DFT (LDA) predicts that Ni₄Hf₃Ge₄ [#71] has a density of states within about 0.4 eV of the Fermi level of 0.406 states/eV per atom. DFT-PBEsol gives Hg₂Cd₂STe₃ [#156] a lowest optical phonon at the zone centre (negative if imaginary) of 16.49 cm⁻¹. DFT-HSE06 gives Cu2ZnGeSe4 [Aem2] a calculated band gap of 0.83 eV. In experiments on Cu2ZnGeSe4 (tetragonal), the band gap is 1.63 eV. DFT-r2SCAN gives VWMn2 [P4/mmm] a magnetisation of 0.37 T and a spin polarisation at Fermi level of 48 %.